AlCd2CuSe4 (Cm) by r²SCAN => unit-cell volume (16 atoms) 401.8 Å³
Hf3S3SeTe2 (P31m) by DFT-LDA => unit cell volume 214.1 Å³, number of atoms in the cell 9
Sn3PbCs8Te12 (P2/m) by HSE06+D3 => conventional cell volume (48 atoms) 1925 Å³
Os3BeMn4Ti8 (Pm-3m) by PET-OMat-S (machine-learned potential) => unit-cell volume (Z = 1) 222.2 Å³